Computed values

formula & space group & theory & remark & top zone-centre optical mode [cm^-1] \\
\hline
Sr$_{3}$Ga$_{10}$GeO$_{20}$ & C2/m, no. 12 & r²SCAN & has imaginary modes; without LO-TO splitting & 828 \\